Compound, Space group, Functional, Result
HfOs, "Pm-3m, #221", revTPSS, cell volume 33.40 Å³; number of atoms in the cell 2
LiTl5Ag4S10, "C2/m, #12", r²SCAN+rVV10, cell volume V (Z = 2) 808.4 Å³
orthorhombic palladium monosilicide, -, optPBE-vdW, conventional cell volume (Z = 4) 122.7 Å³; volume per atom 15.33 Å³
Mg2RhAl, "F-43m, #216", DFT (r2SCAN), conventional cell volume (16 atoms) 253.0 Å³
FeCuC5N6O, "I4mm, #107", DFT (r2SCAN), unit-cell volume 546.9 Å³; number of atoms in the cell 28
BaAlGeH, "P3m1, #156", CHGNet 0.3.0 (machine-learned potential), unit cell volume (Z = 1) 87.97 Å³
ScIrNiIn, F-43m, DFT (PBEsol), unit-cell volume 251.7 Å³; number of formula units Z 4
NbVAl2, "I4/mmm, #139", hybrid DFT (HSE06), unit cell volume (8 atoms) 122.7 Å³; volume per atom 15.34 Å³